DFT results

r²SCAN run on NaAg2HF4 in Fmm2 finished: calculated bandgap = 1.2 eV
GGA-PBEsol run on AuCu in P6/mmm finished: calculated bandgap = 0.0 eV
HISS run on Zn3Ni in I4/mmm finished: calculated bandgap = 0.0 eV
optB86b-vdW run on Rb3InP2 in Ibam finished: calculated bandgap = 0.5 eV
HSE03 run on half-Heusler SnPtTi finished: calculated bandgap = 1.2 eV
GGA-PBEsol run on In4Ni8Ti2ScZr in I4/mmm, on the lattice of ZrScTi2Ni8Al4 finished: calculated bandgap = 0.0 eV
r²SCAN+U run on Cu2NbV3P6O24 in P1 finished: calculated bandgap = 0.1 eV
HSE run on PaTl2SbO6 in Fm-3m finished: calculated bandgap = 3.1 eV
HSE run on NiFe in Pmma finished: calculated bandgap = 0.0 eV
HSE run on Tl2SiS3 in P-1 finished: calculated bandgap = 2.6 eV [lab value: band gap = 2.6 eV]
HSE run on Rb2Cd2PuTe4 in C2/m finished: calculated bandgap = 0.4 eV
HSE run on AmLiCs2Br6 in Fm-3m finished: calculated bandgap = 2.4 eV